Computed values

compound  symmetry  system  functional  remark  Seebeck coefficient at 900 K and a carrier concentration of 1e+18 cm⁻³ [μV/K]  Seebeck coefficient at 900 K and a carrier concentration of 1e+19 cm⁻³ [μV/K]  Seebeck coefficient at 900 K and a carrier concentration of 1e+20 cm⁻³ [μV/K]  Seebeck coefficient at 900 K and a carrier concentration of 1e+21 cm⁻³ [μV/K]
monoclinic Ba<sub>3</sub>WO<sub>6</sub> (barium tungsten oxide)  C2/m  negative charge carriers (e⁻)  HSE06 + SOC  -  -675  -478  -288  -131
monoclinic Rb<sub>2</sub>SiS<sub>3</sub>  C2/m  p-type conduction  HSE06 + SOC  -  800  601  403  208
hexagonal BaCaAs<sub>2</sub> (barium calcium arsenide)  P-62m  p-type conduction  r²SCAN + SOC  The undoped crystal's own electrons and holes change the coefficient by 10 μV/K or more up to 10¹⁹ per cm³ at 300 K, up to 10²⁰ at 600 K and up to 10²⁰ at 900 K, and the second set's often at heavier doping and lower temperature too. Those values, of which some even have their sign reversed, hang on the gap, and on giving electrons and holes the same relaxation time. r2SCAN usually makes a gap too narrow. HSE06 gives these bands a gap of 0.46 eV  -169  -156  13  102
tetragonal Li<sub>4</sub>UO<sub>5</sub> (lithium uranium oxide)  I4/m  p-type conduction  r²SCAN + SOC  -  814  616  419  230